DFT results

PBEsol+SOC predicts that MgCo2B2 (space group I4/mmm, No. 139) has a calculated band gap of 0.00 eV.
DFT (r2SCAN) gives LuPuSe2 (space group R-3m, No. 166) an enthalpy of formation of -1.90 eV/atom.